Calculated properties

Task: estimate the r2SCAN result for CsRb₄F₅ [I4/m].
Answer: E_form -2.86 eV/atom

Task: estimate the r2SCAN+rVV10 result for CaTe₃ [P2] (spin polarization neglected).
Answer: mass density 5.30 g/cm³ and cohesive energy 3.34 eV/atom

Q: What does HSE06 give for Na₂CuTaSe₄ [I222]?
A: The computed bandgap energy is 2.61 eV.

Task: estimate the r2SCAN result for LuRh₃ [P6₃/mmc].
Answer: net magnetic moment μ 0.00 μB/atom

Q: What does PBEsol give for VAlNAs [P3m1]?
A: The softest optical mode frequency at q = 0 (negative if unstable) is 99.22 cm^-1.

Task: estimate the r2SCAN result for trigonal trimagnesium diantimonide (uniaxially strained by -2% along [11-20]).
Answer: average transverse strain 0.700 %

Task: estimate the a test of r2SCAN+U's magnetic order (no splitting calculated) result for MnCrCl₄ [Fdd2].
Answer: average altermagnetic splitting ⟨ΔE⟩ from HSE06 0.000 eV

Task: estimate the r2SCAN+D4 result for LiSc(CN2)2 [R-3m].
Answer: E_form -0.82 eV/atom

Q: What does PBE+D3(BJ) give for a two-dimensional structure of WO₂ (tungsten(IV) oxide) [R3m] (4L)?
A: The energy of cleavage is 0.51 J/m^2.

Task: estimate the r2SCAN+rVV10 result for Sr₂AgPBr₂ [R-3m].
Answer: mean atomic volume 29.3 A^3/atom

Task: estimate the HSE06+D3 result for CuGaI₂ [P3m1].
Answer: computed smallest valence-to-conduction band separation at the same k-point 2.18 eV, mass density 5.34 g/cm³ and decomposition energy ΔEd (compound minus competing phases) 169 meV per atom

Q: What does PBEsol give for LaAl₂Ge₂ [P-3m1] (uniaxially strained by +2% along [0001])?
A: The product of resistivity and electron mean free path along the c direction is 51.88 10⁻¹⁶ Ω m², the E_strain is 2.308 meV per atom and the axial stress under uniaxial loading (tensile positive) is 1.577 GPa.